First-principles data

Crystal  Symmetry  Case  Functional  Remark  Result
HfAu3  I4/mmm  -  r2SCAN meta-GGA  -  permittivity at 633 nm (ε1) -3.3; permittivity at 633 nm (ε2) 14
AuNb(PO4)2  C2/m  hole transport  HSE06 + spin-orbit coupling  The holes are so heavy that they may hop rather than move in bands, which the calculation assumes  Seebeck coefficient at 900 K (doping 1e+18 per cm³) 794 μV/K; Seebeck coefficient at 900 K (doping 1e+19 per cm³) 596 μV/K; Seebeck coefficient at 900 K (doping 1e+20 per cm³) 397 μV/K; Seebeck coefficient at 900 K (doping 1e+21 per cm³) 193 μV/K
Cu2HgSnTeSe3  Cm  -  r²SCAN+rVV10  -  rms displacement at 298 K (Sn, a) 0.112 Å; rms displacement at 298 K (Sn, b) 0.116 Å; rms displacement at 298 K (Sn, c) 0.109 Å; rms displacement at 298 K (Te, a) 0.114 Å; rms displacement at 298 K (Te, b) 0.124 Å; rms displacement at 298 K (Te, c) 0.121 Å
Ca2MgZn4Ge3  P-4m2  -  r2SCAN meta-GGA  -  interband ε2 (0.5 eV) 14; interband ε2 (0.75 eV) 11; interband ε2 (1 eV) 19; interband ε2 (1.25 eV) 20; interband ε2 (1.5 eV) 21; interband ε2 (2 eV) 23
Mg2Pd5Ag  Pbam  -  r2SCAN meta-GGA  -  volume 16 Å³ per atom
RbPaN2  R-3m  -  r2SCAN meta-GGA  -  energy of formation -1.4 eV per atom
KAuSe2  P4/mbm  -  r²SCAN+rVV10  -  shear modulus 14.1 GPa; Young's modulus 36.4 GPa; Poisson ratio 0.29; density 6.09 g/cm³; hydrostatic bulk modulus 25.8 GPa; universal anisotropy index 1.4
CuSi2N3  Cmc21  -  r²SCAN+rVV10  -  net moment 0.0 μB per atom
CaLa5P6  C2/m  -  r²SCAN+rVV10  -  volume 27 Å³ per atom
Si  -  nitrogen-vacancy complex  r2SCAN meta-GGA  -  transition level above valence band (+1/0) 0.06 eV; transition level above valence band (0/-1) 0.54 eV
Ti2Rh5Pt  Pbam  -  r2SCAN meta-GGA  -  unscreened plasma energy of free electrons 5.37 eV; least unscreened plasma energy over polarisations 5.14 eV; lowest plasmon 9.69 eV; sunlight absorbed by an opaque piece 34 %; daylight through a 10 nm film 9 %; width of hyperbolic range 0.00 eV
Chevrel-phase Mo3Te4  -  -  r2SCAN meta-GGA  may be too low, without LO-TO splitting  highest phonon frequency 264 cm-1
MgAl2S4  R-3m  interstitial S, in the growth that favours it most  r²SCAN+rVV10 with HSE06 band edges  further charges may be stable  formation energy with Fermi level at valence band top (charge 0) 1.67 eV; formation energy with Fermi level at valence band top (charge -1) 4.08 eV; formation energy with Fermi level at valence band top (charge -2) 5.44 eV
BaSrCa2Sb2O  I4mm  -3.6% biaxial strain in (001), no Poisson relaxation  HSE06 hybrid DFT  -  lowest optical phonon at the zone centre (negative if imaginary) 66.55 cm⁻¹
Hf3Mn4P4  Immm  -  r2SCAN meta-GGA  -  states at the Fermi level per eV per atom of its element (Hf 5d) 0.67; states at the Fermi level per eV per atom of its element (Mn 3d) 0.79; states at the Fermi level per eV per atom of its element (P 3p) 0.11
Cs4Sb2S5  Cm  -  r²SCAN+rVV10 shifted to the HSE06 gap  -  refractive index at 589 nm (at 7° from a) 2.02; refractive index at 589 nm (nearly perpendicular to the ab plane) 2.15; refractive index at 589 nm (along b) 2.17